Calculated properties

r2SCAN+U gives Co3FeO4 (P21) a maximum local magnetic moment of 3.27 Bohr magnetons, a Js of 0.12 T and a ferromagnetic stabilization energy relative to the lowest competing magnetic order of -65.7 meV per magnetic atom.